orthorhombic La₂NiRu₂ in Immm, #71
functional: r2SCAN
shear modulus: 24.2 GPa
Young's modulus: 67.4 GPa
Poisson ratio: 0.39
density: 8.50 g/cm³
hydrostatic bulk modulus: 99.9 GPa
universal anisotropy index: 1.7

orthorhombic NbWB₂ in Pmc2₁, #26
functional: r2SCAN
shear modulus: 197 GPa
Young's modulus: 488 GPa
Poisson ratio: 0.24
density: 11.4 g/cm³
hydrostatic bulk modulus: 314 GPa
universal anisotropy index: 0.16

tetragonal Mn₄Zn₅ in I4/mmm, #139
functional: r2SCAN
shear modulus: 57.7 GPa
Young's modulus: 142 GPa
Poisson ratio: 0.23
density: 7.16 g/cm³
hydrostatic bulk modulus: 88.5 GPa
universal anisotropy index: 0.51

trigonal BeGaNS in P3m1, #156
functional: r2SCAN
shear modulus: 89 GPa
Young's modulus: 221 GPa

triclinic TlBaLaSc₂Se₂S₄ in P1̄, #2
functional: r2SCAN
shear modulus: 28 GPa
Young's modulus: 72 GPa

cubic BiNiSe in P2₁3, #198
functional: r2SCAN
shear modulus: 46 GPa
Young's modulus: 118 GPa

monoclinic Ni₅O₈ in C2/m, #12
functional: r2SCAN+U
shear modulus: 63 GPa
Young's modulus: 160 GPa

β-Nb₂C
functional: r2SCAN
shear modulus: 126 GPa
Young's modulus: 323 GPa
Poisson ratio: 0.28
density: 7.80 g/cm³
hydrostatic bulk modulus: 250 GPa
universal anisotropy index: 0.10
observed: Nb2C (Fe2N type, P63/mmc): density = 7800 kg/m³